1. I-42d CuAlSe2(103) on I-42d AgAlS2(103), fit 2: r2SCAN+rVV10 interfacial separation energy per unit area 1.73 J/m2, closest atomic contact across the interface 2.27 Å, potential energy step across the interfacial dipole layer -0.41 eV
2. BaCaSn4 (No. 216): r2SCAN interband imaginary permittivity ε″ at 0.5 eV 369, interband imaginary permittivity ε″ at 0.75 eV 109, interband imaginary permittivity ε″ at 1 eV 46, interband imaginary permittivity ε″ at 1.25 eV 22, interband imaginary permittivity ε″ at 1.5 eV 17, interband imaginary permittivity ε″ at 2 eV 11